DFT results

Calculations on Li₂Ca₃C₄ (space group I4/mmm, No. 139) with DFT (r2SCAN) yield a density of 2.12 g/cm³, a decomposition energy (negative if stable) of 140 meV/atom, an E_coh per atom of 4.50 eV atom⁻¹ and a total DOS at the Fermi energy of 0.35 per eV per atom.
Calculations on Ca₂BC₂N₂(CN) (space group R3m, No. 160) with DFT (r2SCAN) yield a density of 1.88 g/cm³ and an E_coh per atom of 5.58 eV atom⁻¹.
Calculations on CNOF₅ (space group P1, No. 1) with rev-vdW-DF2 yield a density of 1.93 g/cm³ and a decomposition energy (negative if stable) of 12 meV/atom.
With DFT (r2SCAN), we obtain for Si5P4H10 (space group P1) a density of 1.33 g/cm³ and an E_coh per atom of 3.22 eV atom⁻¹.
With DFT (r2SCAN), we obtain for CaLu₃Mg₂Ga₃ (space group Amm2, No. 38) a density of 6.68 g/cm³, a decomposition energy (negative if stable) of 74 meV/atom, an E_coh per atom of 3.43 eV atom⁻¹ and a total DOS at the Fermi energy of 0.23 per eV per atom.
Calculations on Cu₂SiSe₄ (space group I4̄, No. 82) with DFT (r2SCAN) yield a density of 5.13 g/cm³, a decomposition energy (negative if stable) of 66 meV/atom, an E_coh per atom of 3.51 eV atom⁻¹ and a total DOS at the Fermi energy of 0.87 per eV per atom.
With DFT (r2SCAN), we obtain for IrBe₂Si (space group Pmmn, No. 59) a density of 8.89 g/cm³, a decomposition energy (negative if stable) of 170 meV/atom, an E_coh per atom of 5.20 eV atom⁻¹ and a total DOS at the Fermi energy of 0.24 per eV per atom.
Calculations on indium oxyhydroxide (space group Pmn2₁, No. 31) with r2SCAN+rVV10 yield a density of 6.18 g/cm³, a decomposition energy (negative if stable) of -10 meV/atom and an E_coh per atom of 4.30 eV atom⁻¹. When it is measured, the density is 6.25 g/cm³ (X-ray density).
With DFT (r2SCAN), we obtain for Cs₃YF₆ (space group I4/mmm, No. 139) a density of 3.95 g/cm³, a decomposition energy (negative if stable) of 82 meV/atom and an E_coh per atom of 4.64 eV atom⁻¹.
With r2SCAN+rVV10, we obtain for CsAg3TiS4 (space group P-43m) a density of 4.24 g/cm³, a decomposition energy (negative if stable) of 56 meV/atom and an E_coh per atom of 3.89 eV atom⁻¹.
Calculations on lithium zirconium chloride (space group R3̄, No. 148) with r2SCAN+rVV10 yield a density of 2.63 g/cm³, a decomposition energy (negative if stable) of -23 meV/atom and an E_coh per atom of 4.07 eV atom⁻¹. In the lab, Li2ZrCl6 (phase not stated) shows a density of 2.5 g/cm³ (298 K).
With DFT (r2SCAN), we obtain for actinium chloride (space group P6₃/m, No. 176) a density of 4.71 g/cm³, a decomposition energy (negative if stable) of -1463 meV/atom and an E_coh per atom of 4.74 eV atom⁻¹. Measurements on it find a density of 4.81 g/cm³ (hexagonal, 293 K).
With DFT-PBE, we obtain for hcp indium (space group P6₃/mmc, No. 194) (nonmagnetic calculation) a density of 6.88 g/cm³, an E_coh per atom of 2.31 eV atom⁻¹ and a total DOS at the Fermi energy of 0.46 per eV per atom. Measurements on In (distorted fcc, I4/mmm) find a density of 7.3 g/cm³. Measurements on In (tetragonal, I4/mmm) find a cohesive energy of 2.52 eV per atom.
Calculations on K₂BeP₂ (space group Pnma, No. 62) with r2SCAN+rVV10 yield a density of 2.19 g/cm³, a decomposition energy (negative if stable) of 27 meV/atom and an E_coh per atom of 3.12 eV atom⁻¹.
With r2SCAN+rVV10, we obtain for NaCrBr₃ (space group Pnma, No. 62) a density of 4.18 g/cm³, a decomposition energy (negative if stable) of 33 meV/atom and an E_coh per atom of 3.14 eV atom⁻¹.
Calculations on ThNi₂Be₂ (space group I4/mmm, No. 139) with DFT (r2SCAN) yield a density of 8.75 g/cm³, an E_coh per atom of 4.88 eV atom⁻¹ and a total DOS at the Fermi energy of 0.553 per eV per atom.